DFT results

r2SCAN run on Zn₂Ag₃La₂ in Cmcm finished: interband ε2 (3 eV) = 7.4, interband ε2 (5 eV) = 5.9
r2SCAN run on Ag₂RhCa₆ in P-62m finished: interband ε2 (0.5 eV) = 72, interband ε2 (0.75 eV) = 56, interband ε2 (1 eV) = 38, interband ε2 (1.25 eV) = 23, interband ε2 (1.5 eV) = 17, interband ε2 (2 eV) = 10